{"compound": "interface of In0.25Ga0.75As with In0.0625Al0.1875Ga0.75As0.75Sb0.25 (substrate: GaAs(001))", "method": "HSE06 with spin–orbit coupling", "conduction band lineup (In0.0625Al0.1875Ga0.75As0.75Sb0.25 measured from In0.25Ga0.75As) [eV]": 0.400, "valence band lineup (In0.25Ga0.75As measured from In0.0625Al0.1875Ga0.75As0.75Sb0.25) [eV]": -0.205, "theoretical band gap of In0.25Ga0.75As [eV]": 0.950, "theoretical band gap of In0.0625Al0.1875Ga0.75As0.75Sb0.25 [eV]": 1.14}
{"compound": "interface of SrSnO3 with SrZrO3 (substrate: BaSnO3(001))", "method": "a dielectric-dependent hybrid with spin–orbit coupling", "remark": "this method failed a lab check: barrier for electrons", "conduction band lineup (SrZrO3 measured from SrSnO3) [eV]": 2.038}
{"compound": "interface of InAs with In0.375Ga0.625As (substrate: In0.81Al0.19As(001))", "method": "HSE06 with spin–orbit coupling", "conduction band lineup (In0.375Ga0.625As measured from InAs) [eV]": 0.109, "valence band lineup (InAs measured from In0.375Ga0.625As) [eV]": -0.0930, "theoretical band gap of InAs [eV]": 0.313, "theoretical band gap of In0.375Ga0.625As [eV]": 0.329}
{"compound": "interface of Al0.5Ga0.5As0.1875Sb0.8125 with GaSb (substrate: GaSb(001))", "method": "HSE06 with spin–orbit coupling", "conduction band lineup (GaSb measured from Al0.5Ga0.5As0.1875Sb0.8125) [eV]": -0.251, "valence band lineup (Al0.5Ga0.5As0.1875Sb0.8125 measured from GaSb) [eV]": -0.281, "theoretical band gap of Al0.5Ga0.5As0.1875Sb0.8125 [eV]": 1.12, "theoretical band gap of GaSb [eV]": 0.589}